Computed values

Compound	Symmetry	Case	Theory	Remark	Result
orthorhombic GaY	Cmcm, no. 63	-	BEEF-vdW	-	near-Fermi-level density of states (DOS, window half-width ≈ 0.4 eV) 0.829 states/eV per atom
Ti4GaGe7	C2	neutral Ga vacancy, 48-atom cell	DFT-r2SCAN	-	near-Fermi-level density of states (DOS, window half-width ≈ 0.4 eV) 0.344 states/eV per atom
monoclinic ordered WGe0.5Si1.5	P21/m, no. 11	Al_Ge defect, 1 of 4 replaced	r²SCAN+D3(BJ)-ATM	-	near-Fermi-level density of states (DOS, window half-width ≈ 0.4 eV) 0.199 states/eV per atom
cubic Cr2V	Fd-3m, no. 227	-	r²SCAN+rVV10	-	near-Fermi-level density of states (DOS, window half-width ≈ 0.4 eV) 1.157 states/eV per atom
β-Nb2C	P-31m	Pb substituting for Nb, 1 in 18	DFT-HSE06	-	near-Fermi-level density of states (DOS, window half-width ≈ 0.4 eV) 0.338 states/eV per atom
Y3SnTe2	Immm	I substituting for Te, 25% I	DFT-HSE06	-	near-Fermi-level density of states (DOS, window half-width ≈ 0.4 eV) 0.378 states/eV per atom
SrCu2O3	Cmmm	-	DFT-r2SCAN	-	near-Fermi-level density of states (DOS, window half-width ≈ 0.4 eV) 0.296 states/eV per atom
tetragonal Ca4Sr3	I4/mmm, no. 139	-	r²SCAN+rVV10	-	near-Fermi-level density of states (DOS, window half-width ≈ 0.4 eV) 1.321 states/eV per atom
tetragonal GeIr4Si3Y2	P-4m2, no. 115	Ge_Ir^0 defect (site 2 of 3), 30-atom supercell	r²SCAN+SOC	-	near-Fermi-level density of states (DOS, window half-width ≈ 0.4 eV) 0.429 states/eV per atom
tetragonal AgRh2Si	P4/mmm, no. 123	Ga_Si defect, 1 of 8 replaced	r²SCAN+D3(BJ)	-	near-Fermi-level density of states (DOS, window half-width ≈ 0.4 eV) 0.461 states/eV per atom
hexagonal C2N5Nb2W5	P-6m2, no. 187	P_N defect (site 3 of 3), 6.67% P doping	mBEEF	-	near-Fermi-level density of states (DOS, window half-width ≈ 0.4 eV) 0.326 states/eV per atom
rhombohedral O8Pd3Sb	R-3m, no. 166	H_i^0 defect, 24-atom supercell	DFT-PBEsol	-	near-Fermi-level density of states (DOS, window half-width ≈ 0.4 eV) 0.366 states/eV per atom
tetragonal Al5CoNb	P4/mmm, no. 123	-	DFT-PBEsol	-	near-Fermi-level density of states (DOS, window half-width ≈ 0.4 eV) 0.505 states/eV per atom
orthorhombic Re2U	Cmcm, no. 63	under biaxial strain of +3% in the (001) plane, other dimensions fixed	DFT-r2SCAN	-	near-Fermi-level density of states (DOS, window half-width ≈ 0.4 eV) 1.586 states/eV per atom; elastic strain energy 50.59 meV/atom; half-trace of the in-plane stress tensor (compression negative) 13.96 GPa
monoclinic barium silicide	C2/m, no. 12	Ge_Si defect (site 2 of 2), 1 of 16 replaced	DFT (LDA)	doubtful: the average over energy may be far from the value at the Fermi level itself, and can even change the other way	near-Fermi-level density of states (DOS, window half-width ≈ 0.4 eV) 0.423 states/eV per atom
tetragonal Ir4Pd	I4/m, no. 87	-	DFT-PBEsol	-	near-Fermi-level density of states (DOS, window half-width ≈ 0.4 eV) 1.075 states/eV per atom; ω_max(Γ) of the simulation cell 215.9 cm-1